First-principles data

At the HSE06 with spin–orbit coupling level, conduction electrons in Sn2TiBa3O9 (P-3m1) shows a Seebeck coefficient at 600 K (doping 1e+18 per cm³) of -465 μV/K, a Seebeck coefficient at 600 K (doping 1e+19 per cm³) of -272 μV/K, a Seebeck coefficient at 600 K (doping 1e+20 per cm³) of -115 μV/K and a Seebeck coefficient at 600 K (doping 1e+21 per cm³) of -85 μV/K. At the r2SCAN with spin–orbit coupling level, conduction electrons in AuLaO3 (Pbcm) shows a Seebeck coefficient at 600 K (doping 1e+18 per cm³) of -760 μV/K, a Seebeck coefficient at 600 K (doping 1e+19 per cm³) of -562 μV/K, a Seebeck coefficient at 600 K (doping 1e+20 per cm³) of -364 μV/K and a Seebeck coefficient at 600 K (doping 1e+21 per cm³) of -176 μV/K. According to HSE06 with spin–orbit coupling, electrons in CdIn4As4S (R3m) has a Seebeck coefficient at 600 K (doping 1e+18 per cm³) of -207 μV/K and a Seebeck coefficient at 600 K (doping 1e+19 per cm³) of -79 μV/K. At the HSE06 with spin–orbit coupling level, holes in AgSc(SO4)2 (C2/m) shows a Seebeck coefficient at 600 K (doping 1e+18 per cm³) of 778 μV/K, a Seebeck coefficient at 600 K (doping 1e+19 per cm³) of 579 μV/K, a Seebeck coefficient at 600 K (doping 1e+20 per cm³) of 380 μV/K and a Seebeck coefficient at 600 K (doping 1e+21 per cm³) of 179 μV/K. At the r2SCAN with spin–orbit coupling level, electrons in AgRhS2 (R-3m) (remark: The undoped crystal's own electrons and holes change the coefficient by 10 μV/K or more up to 10¹⁸ per cm³ at 900 K, and the second set's often at heavier doping and lower temperature too. Those values hang on the gap, and on giving electrons and holes the same relaxation time. r2SCAN usually makes a gap too narrow. HSE06 gives these bands a gap of 1.64 eV) shows a Seebeck coefficient at 600 K (doping 1e+18 per cm³) of -597 μV/K, a Seebeck coefficient at 600 K (doping 1e+19 per cm³) of -400 μV/K, a Seebeck coefficient at 600 K (doping 1e+20 per cm³) of -211 μV/K and a Seebeck coefficient at 600 K (doping 1e+21 per cm³) of -76 μV/K. At the r2SCAN with spin–orbit coupling level, conduction electrons in VInMg2N4 (Pmn21) shows a Seebeck coefficient at 600 K (doping 1e+18 per cm³) of -812 μV/K, a Seebeck coefficient at 600 K (doping 1e+19 per cm³) of -614 μV/K, a Seebeck coefficient at 600 K (doping 1e+20 per cm³) of -415 μV/K and a Seebeck coefficient at 600 K (doping 1e+21 per cm³) of -217 μV/K. According to r2SCAN with spin–orbit coupling, electrons in InGaAs2 (I-42d) (remark: The undoped crystal's own electrons and holes change the coefficient by 10 μV/K or more up to 10¹⁸ per cm³ at 900 K, and the second set's often at heavier doping and lower temperature too. Those values hang on the gap, and on giving electrons and holes the same relaxation time. r2SCAN usually makes a gap too narrow. HSE06 gives these bands a gap of 0.80 eV) has a Seebeck coefficient at 600 K (doping 1e+18 per cm³) of -181 μV/K and a Seebeck coefficient at 600 K (doping 1e+19 per cm³) of -70 μV/K. At the r2SCAN with spin–orbit coupling level, hole-type charge carriers in C6H5NO7PbS (P-1) shows a Seebeck coefficient at 600 K (doping 1e+18 per cm³) of 697 μV/K, a Seebeck coefficient at 600 K (doping 1e+19 per cm³) of 499 μV/K, a Seebeck coefficient at 600 K (doping 1e+20 per cm³) of 301 μV/K and a Seebeck coefficient at 600 K (doping 1e+21 per cm³) of 99 μV/K.